Simulation summary

Within r²SCAN, a neutral Ag vacancy in AgZn2GaSe4 (I-42m) (Ag-rich) is found to have a formation energy before relaxation of 1.27 eV. Within GGA-PBEsol, GaAl3N4 (C2/m) (-2% biaxial strain in the (001) plane) (remark: without LO-TO splitting) is found to have a maximum zone-center phonon frequency (no LO-TO splitting) of 747 1/cm. Within r²SCAN, Ca5S4Se (I4/mmm) is found to have a θD from the mean sound velocity of 437.0 K. Within HSE, B on Al's site next to C on N's site in wurtzite AlN (P63mc) (remark: B_Al–C_N(+5) has rearranged away from the named sites; B_Al–C_N(+5) may not be converged) is found to have a magnetic moment (q = +5) of 0 μB. Within HSE, a (110) slab of Ta2Pd3 (I4/mmm) (7.9 Å film) (remark: doubtful: it includes the strain energy of another functional's geometry) is found to have a γ_surf of 2.2 J/m^2. CdInGa4 (I-4m2) was studied in r²SCAN (remark: doubtful: the cell and its end members may not have kept one structure), where its mixing energy relative to InGa2 and CdGa2 in the Fd-3m structure equals -12.92 meV per atom. Within r²SCAN, a neutral Bi vacancy in BiZn2VO6 (P-1) (Bi-rich) is found to have a formation energy E_f of 6.2 eV. Sr(NH3)2Cl2 (C2/m) was studied in r2SCAN+rVV10, where its ΔEf equals -1.1 eV/atom. Within r²SCAN, a neutral silver-site vacancy (V(Ag)) in PtAg3 (Pm-3m) (Ag-rich) is found to have a formation energy before relaxation of 1.28 eV. Within r²SCAN, NpCu4Al8 (I4/mmm) is found to have an average volume per atom of 15 Å3/atom. Within r²SCAN, Sc3MgN (P2/m) is found to have a mass density of 3.02 g/cm3. Within r2SCAN+rVV10, C18H12N6NiS4 (P-1) is found to have an electron effective mass mn* (density of states) of 8.3 m0, an effective conduction band density of states (300 K) of 6e+20 per cm³, an energy of the next conduction band above the lowest one of 0.00 eV, a hole effective mass of 27 m0, a density of states effective mass of holes of 11 m0 and a valence-band effective DOS at room temperature of 8.9e+20 per cm³. BaAuSbTe3 (P21/m) was studied in r²SCAN, where its average volume per atom equals 34 Å3/atom. Within r2SCAN+rVV10, Al2MoTe4 (Cmcm) is found to have a mass density of 4.65 g/cm3, an energy relative to competing phases of 76 meV per atom, a cohesive energy (E_coh) of 3.73 eV/atom and a density of states at the Fermi level of 0.23 per eV per atom. Mo2Sb2O11 (R-3m) was studied in r2SCAN+rVV10 (remark: has imaginary modes), where its wavenumber of the most imaginary phonon mode equals -138 1/cm and its highest phonon frequency ω_max equals 1031 1/cm. MgTe (R3m) (+1% biaxial strain in the (0001) plane, other dimensions held) was studied in r2SCAN0 (remark: doubtful: the k-mesh, or the interpolation on it, may be too coarse), where its theoretical energy band gap equals 4.1 eV. As measured, unstrained MgTe (phase not stated) has a band gap of 3.49 eV.